First-principles data

Y4Ir3Au (P4/mmm)
functional: r2SCAN
unit cell volume: 165.8 Å³
number of atoms in the cell: 8

Cm2PoO2 (I4/mmm)
functional: r2SCAN
unit cell volume: 211.7 Å³
number of atoms in the cell: 10

W2Ru2Cu3Ni (Fmmm)
functional: MACE-MPA-0 (machine-learned potential)
unit cell volume (32 atoms): 424.7 Å³

CsClF (I4/mmm)
functional: LDA
unit cell volume: 311.9 Å³
number of atoms in the cell: 12

Nb4W5 (P-3m1)
functional: PET-OMAD-S (machine-learned potential)
unit cell volume: 148.1 Å³
number of atoms in the cell: 9

Mg3ZnSe4 (R-3m)
functional: PBEsol
unit cell volume (hexagonal axes): 474.4 Å³
number of formula units Z: 3
volume per atom: 19.77 Å³

Ti2GeWC4 (Cm)
functional: r2SCAN
unit cell volume: 204.2 Å³
number of atoms in the cell: 16

SrAg2Si2 (I4/mmm)
functional: MACE-MPA-0 (machine-learned potential)
unit cell volume: 208.5 Å³
number of formula units Z: 2

Sr8Pd3In4N5 (Immm)
functional: r2SCAN
unit cell volume (Z = 2): 934.4 Å³
volume per atom: 23.36 Å³

Na4Li6Cr5F24 (P-4)
functional: r2SCAN+U
unit cell volume: 419.2 Å³
number of formula units Z: 1

NiSnO2Cl2 (Pmm2)
functional: rev-vdW-DF2
unit cell volume (Z = 1): 103.5 Å³

CaCdZn2O4 (I-42m)
functional: r2SCAN
unit cell volume: 225.8 Å³
number of atoms in the cell: 16
volume per atom: 14.11 Å³

rubidium tetrachloroaurate (C2/c)
functional: PBE
unit cell volume (Z = 4): 786.2 Å³

TiNbRu2 (P4/mmm)
functional: PBEsol
unit cell volume (4 atoms): 58.94 Å³

Ba2YCrO6 (Fm-3m)
functional: r2SCAN+U
unit cell volume: 556.0 Å³
number of atoms in the cell: 40
volume per atom: 13.90 Å³

EuCo2Al9 (P6/mmm)
functional: PBE+U
unit cell volume: 209.9 Å³
number of atoms in the cell: 12

LiLa2BiO6 (P21/c)
functional: r2SCAN
unit cell volume: 274.4 Å³
number of formula units Z: 2
volume per atom: 13.72 Å³

Nb3GeN (Cmcm)
functional: r2SCAN
unit cell volume (Z = 4): 289.6 Å³

MgZrIrCo (P42/mmc)
functional: MACE-MPA-0 (machine-learned potential)
unit cell volume (Z = 2): 126.4 Å³
volume per atom: 15.81 Å³

cubic PZO
functional: revTPSS
unit cell volume (5 atoms): 72.37 Å³
volume per atom: 14.47 Å³

BaSrHgSi (F-43m)
functional: PET-OMAD-S (machine-learned potential)
unit cell volume: 485.7 Å³
number of atoms in the cell: 16

W2RhZn (P4/nmm)
functional: r2SCAN
unit cell volume (Z = 2): 117.5 Å³
volume per atom: 14.69 Å³

SbS2 (C2/m)
functional: r2SCAN+D3(BJ)
unit cell volume (24 atoms): 570.6 Å³

Cs2NaFe3As4 (Ibam)
functional: r2SCAN
unit cell volume: 1076 Å³
number of atoms in the cell: 40